First-principles data

| Crystal | Symmetry | Functional | Average energy of a set of vacancies [eV] |
|---|---|---|---|
| RuSrSi | P4/nmm, #129 | r2SCAN | 2.46 |
| IrNiDy₂ | P2₁/m, #11 | r2SCAN | 1.90 |
| Al₅Si | Cmmm, #65 | r2SCAN | 0.37 |
| Rh₃Co₂ | R-3m, #166 | r2SCAN | 1.80 |
| GaMn₆ZrSi₅ | P-6m2, #187 | r2SCAN | 2.46 |